{"formula": "GaB4AsP3Sb", "sg": "P1, No. 1", "xc": "DFT-LDA", "remark": "doubtful: it includes the strain energy of another functional's geometry", "ΔH_mix relative to GaB4P4Sb (I-4) and GaB4As4Sb (I-4) [meV atom⁻¹]": 1.700}